DFT results

r2SCAN+rVV10 run on orthorhombic BaPd(010)/tetragonal Ga2AsP(112) [zincblende (110)] stack finished: shortest distance across = 2.58 Å, interface dipole = -2.16 eV
r2SCAN+rVV10 run on Fm-3m Ca(100) on I4/mmm Ca4As2O(001) finished: shortest distance across = 3.03 Å, interface dipole = 0.769 eV
r2SCAN+rVV10 run on I41md NbP(001) on Fm-3m ErAs(100) finished: shortest distance across = 2.58 Å, contact potential = 0.379 eV
r2SCAN+rVV10 run on tetragonal NbP(103)/wurtz-kesterite Ag2ZnSiS4(010) stack finished: shortest distance across = 2.26 Å, interface dipole = -0.155 eV
r2SCAN+rVV10 run on cubic In2O3(100)/orthorhombic Ba2ZnSb2(010) stack finished: shortest distance across = 2.06 Å, interface dipole = 0.949 eV
r2SCAN+rVV10 run on cubic YB6(110)/monoclinic Ga2O3(100) stack finished: shortest distance across = 1.54 Å, interface dipole = 1.90 eV
r2SCAN+rVV10 run on R-3m PtCoO2(0001) on Fm-3m NaH(100) finished: shortest distance across = 1.57 Å, interface dipole = 4.64 eV
r2SCAN+rVV10 run on Fm-3m HfN(100) on P-4m2 HgCdTe2(001) [zincblende (100)] finished: shortest distance across = 2.80 Å, interface dipole = -2.14 eV
r2SCAN+rVV10 run on trigonal Ta2C(0001)/hexagonal AlN(0001)A stack, fit 2 finished: shortest distance across = 2.07 Å, interface dipole = 0.102 eV
r2SCAN+rVV10 run on cubic V3Si(110)/cubic CdS(110) stack finished: shortest distance across = 2.31 Å, interface dipole = -0.638 eV
r2SCAN+rVV10 run on cubic SnTe(100)/tetragonal Y2Ge2O7(001) stack finished: shortest distance across = 2.23 Å
r2SCAN+rVV10 run on monoclinic Ni3Sn4(001)/chalcopyrite MgGeAs2(001) stack finished: shortest distance across = 2.27 Å, interface dipole = -0.14 eV
r2SCAN+rVV10 run on α-Pt2Si(112)/tetragonal Zn3P2(100) stack finished: shortest distance across = 2.39 Å, interface dipole = 0.93 eV
r2SCAN+rVV10 run on R-3c LaCuO3(01-12) on P-3m1 Mg3Sb2(0001) finished: shortest distance across = 1.92 Å, interface dipole = 2.72 eV
r2SCAN+rVV10 run on fcc Pd(110)/cubic La2Hf2O7(110) stack finished: shortest distance across = 2.02 Å, interface dipole = 1.39 eV
r2SCAN+rVV10 run on tetragonal Ba2Nb5O9(001)/tetragonal K2MgH4(001) stack, fit 2 finished: shortest distance across = 2.04 Å, interface dipole = 1.47 eV